Calculated properties

1. MgCoTeO6 [P312, no. 149]: r²SCAN + spin-orbit coupling magnetic anisotropy constant 0.19 MJ/m³, magnetic anisotropy energy 0.11 meV per magnetic atom
2. Ni2Rh2Ir [R-3m, no. 166]: r²SCAN + spin-orbit coupling magnetic anisotropy constant 0.39 MJ/m³, magnetic anisotropy energy 0.078 meV per magnetic atom
3. Ac3MnAlS7 [P6_3, no. 173]: r²SCAN + spin-orbit coupling magnetic anisotropy constant -0.082 MJ/m³, magnetic anisotropy energy -0.15 meV per magnetic atom
4. Ti8AuSn2 [C2/m, no. 12]: r²SCAN + spin-orbit coupling magnetic anisotropy constant 0.57 MJ/m³, magnetic anisotropy energy 0.087 meV per magnetic atom
5. Mg2Co3O8 [P6_3mc, no. 186]: r²SCAN + spin-orbit coupling magnetic anisotropy constant 0.026 MJ/m³, magnetic anisotropy energy 0.0069 meV per magnetic atom, spin magnetisation 0.27 T
6. Ti8Co3Al4 [P-4m2, no. 115]: r²SCAN + spin-orbit coupling magnetic anisotropy constant -0.073 MJ/m³, magnetic anisotropy energy -0.052 meV per magnetic atom, spin magnetisation 0.26 T
7. Fe3Rh3Pt2 [Pmmm, no. 47]: r²SCAN + spin-orbit coupling magnetic anisotropy constant 2.06 MJ/m³, magnetic anisotropy energy 0.47 meV per magnetic atom, magnetic hardness parameter 4.78, bound on the energy product 23 kJ/m³, spin magnetisation 0.34 T
8. MnFeAl2 [Pmm2, no. 25]: r²SCAN + spin-orbit coupling magnetic anisotropy constant 0.41 MJ/m³, magnetic anisotropy energy 0.068 meV per magnetic atom
9. ZnCrSnSe4 [Imma, no. 74]: r²SCAN + spin-orbit coupling magnetic anisotropy constant 0.38 MJ/m³, magnetic anisotropy energy 0.38 meV per magnetic atom, magnetic anisotropy field 4.5 T, magnetic hardness parameter 3.25, bound on the energy product 9 kJ/m³, spin magnetisation 0.21 T
10. Fe3Pd12Cu [P4/mmm, no. 123]: r²SCAN + spin-orbit coupling magnetic anisotropy constant -0.24 MJ/m³, magnetic anisotropy energy -0.11 meV per magnetic atom, spin magnetisation 0.72 T
11. MnFeSb [Pnma]: r²SCAN + spin-orbit coupling magnetic anisotropy constant 0.81 MJ/m³, magnetic anisotropy energy 0.14 meV per magnetic atom, magnetic anisotropy field 2.3 T, magnetic hardness parameter 1.15, bound on the energy product 153 kJ/m³, spin magnetisation 0.88 T
12. AgV2Te4 [I4_1/amd, no. 141]: r²SCAN + spin-orbit coupling magnetic anisotropy constant -0.31 MJ/m³, magnetic anisotropy energy -0.18 meV per magnetic atom, spin magnetisation 0.22 T
13. PbBiCu4FeS6 [Pmc2_1, no. 26]: r²SCAN + spin-orbit coupling magnetic anisotropy constant 0.31 MJ/m³, magnetic anisotropy energy 0.48 meV per magnetic atom
14. HfNbFe2 [P4/mmm, no. 123]: r²SCAN + spin-orbit coupling magnetic anisotropy constant -0.44 MJ/m³
15. Co3RhPt4 [Pmma, no. 51]: r²SCAN + spin-orbit coupling magnetic anisotropy constant 5.52 MJ/m³, magnetic anisotropy energy 1.3 meV per magnetic atom, magnetic anisotropy field 15 T, magnetic hardness parameter 2.87, bound on the energy product 167 kJ/m³, spin magnetisation 0.92 T
16. MnGaSe3 [C2/m, no. 12]: r²SCAN + spin-orbit coupling magnetic anisotropy constant 0.30 MJ/m³, magnetic anisotropy energy 0.23 meV per magnetic atom
17. ZrVFe [Imma]: r²SCAN + spin-orbit coupling magnetic anisotropy constant 0.49 MJ/m³, magnetic anisotropy energy 0.072 meV per magnetic atom, spin magnetisation 0.12 T
18. BaMnSi [Cmcm, no. 63]: r²SCAN + spin-orbit coupling magnetic anisotropy constant 0.31 MJ/m³
19. Fe5Rh6Zn [Immm, no. 71]: r²SCAN + spin-orbit coupling magnetic anisotropy constant 0.15 MJ/m³, magnetic anisotropy energy 0.030 meV per magnetic atom, magnetic anisotropy field 0.23 T, magnetic hardness parameter 0.27, bound on the energy product 260 kJ/m³, spin magnetisation 1.63 T
20. BaMnRuO6 [P312, no. 149]: r²SCAN + spin-orbit coupling magnetic anisotropy constant 0.50 MJ/m³, magnetic anisotropy energy 0.20 meV per magnetic atom, spin magnetisation 0.09 T
21. MoPt9Zn2 [P4/mmm, no. 123]: r²SCAN + spin-orbit coupling magnetic anisotropy constant 0.14 MJ/m³, magnetic anisotropy energy 0.16 meV per magnetic atom
22. Ta2MnAl3 [R-3m, no. 166]: r²SCAN + spin-orbit coupling magnetic anisotropy constant -10.0 MJ/m³, magnetic anisotropy energy -5.7 meV per magnetic atom
23. Mn3CrSe8 [R-3m]: r²SCAN + spin-orbit coupling magnetic anisotropy constant 0.42 MJ/m³, magnetic anisotropy energy 0.17 meV per magnetic atom, magnetic anisotropy field 2.1 T, magnetic hardness parameter 1.43, bound on the energy product 52 kJ/m³, spin magnetisation 0.51 T
24. Hf2VFe3 [R-3m, no. 166]: r²SCAN + spin-orbit coupling magnetic anisotropy constant 4.84 MJ/m³, magnetic anisotropy energy 0.67 meV per magnetic atom, magnetic anisotropy field 24 T, magnetic hardness parameter 4.77, bound on the energy product 53 kJ/m³, spin magnetisation 0.52 T